Computed values

Ag<sub>3</sub>Cu<sub>3</sub>Sn<sub>2</sub> [Pm, monoclinic] by DFT (PBE) -> conventional cell volume 138.7 Å³, number of formula units Z 1
Sc4ZrRh5 [P4/mmm] by DFT (PBEsol) -> conventional cell volume (10 atoms) 164.0 Å³
Ru<sub>2</sub>Ga [Cmmm, orthorhombic] by MACE-MPA-0 (machine-learned potential) -> conventional cell volume 87.20 Å³, number of atoms in the cell 6
Zn<sub>3</sub>SeTe<sub>2</sub> [I-4m2, tetragonal] by DFT (r2SCAN) -> conventional cell volume 315.5 Å³, number of formula units Z 2
BaSr<sub>2</sub>Cu<sub>3</sub>As<sub>3</sub> [R32, rhombohedral] by PET-MAD-S 1.6 (machine-learned potential) -> conventional cell volume (hexagonal axes, 27 atoms) 633.5 Å³, volume per atom 23.46 Å³
KZrS2 [P63/mmc] by DFT (PBE) -> conventional cell volume (Z = 2) 180.3 Å³
ordered Ag<sub>2</sub>Se<sub>0.5</sub>S<sub>0.5</sub> [P2<sub>1</sub>/m, monoclinic] by hybrid DFT (HSE06) -> conventional cell volume 281.5 Å³, number of atoms in the cell 12
ZrMoC2 [P63/mmc] by hybrid DFT (HSE06) -> conventional cell volume 89.61 Å³, number of atoms in the cell 8
CO2 [Pa-3] by rVV10 -> conventional cell volume 166.9 Å³, number of atoms in the cell 12
WRu<sub>8</sub> [I4/mmm, tetragonal] by GFN1-xTB (tight binding) -> conventional cell volume (18 atoms) 259.3 Å³
CsBrF [I4/mmm] by HSE06+D3 -> conventional cell volume 356.8 Å³, number of atoms in the cell 12
W2NbB2 [P4/mbm] by DFT (PBEsol) -> conventional cell volume 116.9 Å³, number of formula units Z 2